First-principles data

* NaIn₂PuBr₆ in R3, rhombohedral: r2SCAN+rVV10 magnetic moment 0.50 μB/atom
* BaMn₂Bi₂ in I4/mmm, tetragonal: r2SCAN meta-GGA magnetic moment 0.00 μB/atom